Simulation summary

Calculations on CsP15 (P-1, triclinic) with r2SCAN+rVV10 shifted to the HSE06 gap yield a refractive index at 589 nm in a direction 50° from the a axis of 2.79, a principal refractive index at 589 nm (axis inclined 35° to c) of 2.97 and a refractive index at 589 nm for light polarized at 45° to b of 3.39.
Calculations on LuScO3 (lutetium scandate) (P63cm, hexagonal) (temp. 300 K) with r2SCAN yield a 50% thermal conductivity accumulation frequency of 54 1/cm and a 90% thermal conductivity accumulation frequency of 195 1/cm.
Calculations on TiS (titanium monosulfide) (P63/mmc, hexagonal) with PET-OMat-S (machine-learned potential) (remark: without LO-TO splitting) yield a highest Γ-point phonon frequency of 366 1/cm.
Calculations on phosphorus diffusing interstitially in zircon-type hafnium silicate (5+ charge state) with r2SCAN (remark: r2SCAN's barrier changed by -0.31 eV from the smaller supercell to the larger, so it may not be converged in the cell's size; In r2SCAN a form with the displaced host atom further from the guest, or the host further rearranged, lies up to 0.6 eV below the lowest compact form) yield a migration barrier E_m in the [0 0 1] direction of 1.45 eV and an upper bound on the 3D migration barrier of 1.60 eV.
Calculations on indium replacing cadmium in Cd4Te3Se (R3m, rhombohedral) (Wyckoff 3a (0, 0, 0.74), at the chemical potential limit that most favors the defect) with r2SCAN+rVV10 with HSE06 band edges yield an E_f(q = +1, E_F = E_VBM) of -0.79 eV and an E_f(q = 0, E_F = E_VBM) of 0.39 eV.
With r2SCAN, we obtain for TiTaNi5Pt (Pmm2, orthorhombic) an elastic Debye temperature θ_D of 366.6 K.
Calculations on the 119Sn Mössbauer spectrum of Tl4SnTe3 (I4/mcm, tetragonal) with r2SCAN+rVV10 yield a tin isomer shift referenced to SnO2 or CaSnO3 of 3.59 mm/s, a quadrupole splitting ΔE_Q of Sn of 0.21 mm/s, a zz component of the Sn electric-field-gradient tensor in its principal axis system of -2.50 ×10²¹ V/m² and an EFG asymmetry (Sn) of 0.00.
Calculations on Rb3MnSc2S6 (C2/m, monoclinic) with r2SCAN shifted to the HSE06 gap yield a principal refractive index at 589 nm (axis inclined 16° to c) of 2.32, a refractive index at 589 nm in a direction 34° from the a axis of 2.65 and a RI at 589 nm (along b) of 3.08.
With r2SCAN+rVV10, we obtain for Ca(ClO2)2 (calcium chlorite) (Ccce, orthorhombic) an E_f of -1.01 eV atom⁻¹. In experiments on Ca(ClO2)2 (phase not stated), the formation enthalpy is -162.1 kcal/mol (298 K).
Calculations on SnTaTe2 (P-6m2, hexagonal) with r2SCAN+rVV10 yield a volume-normalized absorption cross section of a small nanosphere in water (400–700 nm) of 15 μm²/μm³ and a volume-normalized absorption cross section of a small nanosphere in water (700–1350 nm) of 6.5 μm²/μm³.
With r2SCAN, we obtain for bismuth replacing barium (site 1 of 2) in BaTiO3 (barium titanate) (C2221, orthorhombic) (1 of 6 replaced) a substitution energy E_sub of 5.83 eV.
Calculations on Ta2Nb3VC3 (P3m1, trigonal) with PBEsol yield an incompressibility of 243 GPa.
Calculations on Ta on Hf's site in HfO2 (Pca21) with r2SCAN (remark: some electrons of Ta_Hf(-3) may be the host's own) yield a metastable (3-/2-) level relative to the valence band maximum of 4.45 eV.
With r2SCAN, we obtain for MgZrRh2 (Fm-3m, cubic) a stiffness coefficient c11 of 252 GPa, a stiffness coefficient c12 of 119 GPa and a stiffness coefficient c44 of 73.5 GPa.
Calculations on Cu7O3(AsO4)F5 (Fdd2, orthorhombic) with r2SCAN yield a mass density of 5.54 g cm⁻³, an energy relative to competing phases of 52 meV/atom and a cohesive energy of 3.94 eV atom⁻¹.
With HSE06, we obtain for Sr2PdCuAs4 (Amm2, orthorhombic) a calculated band gap of 0.00 eV.
With rev-vdW-DF2, we obtain for the (110) surface of PtAg5 (P4/mmm) (4.0 Å film) (remark: doubtful: it includes the strain energy of another functional's geometry) a surface formation energy of 1.31 J/m².
Calculations on Ca4Co3C5 (P-1, triclinic) with r2SCAN yield an elastic shear modulus of 34.9 GPa, a tensile modulus of 91.7 GPa, a Poisson coefficient of 0.31, a mass density of 3.48 g cm⁻³, a B of 80.3 GPa and a universal anisotropy index A^U of 3.3.
Calculations on Co5PdSe8 (F-43m, cubic) with r2SCAN yield a mass density of 6.84 g cm⁻³.
Calculations on interstitial As in As2SO6 (P21212) with HSE06 (remark: further charges may be stable) yield an acceptor ionization energy (-/0) of 3.26 eV, a (-/0) level's depth below the conduction band minimum of 2.53 eV, a (2-/-) level relative to the valence band maximum of 3.88 eV, a (2-/-) level's depth below the conduction band minimum of 1.91 eV, a (3-/2-) level relative to the valence band maximum of 5.00 eV and a (3-/2-) level's depth below the conduction band minimum of 0.79 eV.
Calculations on Li2CdUS4 (P2/m, monoclinic) with HSE06 yield a calculated direct band gap of 2.38 eV.
With r2SCAN+rVV10, we obtain for SrHgTc2O8 (P-3m1) an E_f of -1.73 eV atom⁻¹.
Calculations on PrCo2Al8 (Pbam, orthorhombic) with r2SCAN yield an E_f of -0.44 eV atom⁻¹.
Calculations on arsenic replacing selenium in Mg2P2Se6 (R-3, rhombohedral) (growth conditions giving the lowest defect formation energy) with r2SCAN+rVV10 with HSE06 band edges yield an E_f(q = +2, E_F = E_VBM) of 1.28 eV, an E_f(q = +1, E_F = E_VBM) of 1.13 eV, an E_f(q = 0, E_F = E_VBM) of 1.54 eV and an E_f(q = -1, E_F = E_VBM) of 2.74 eV.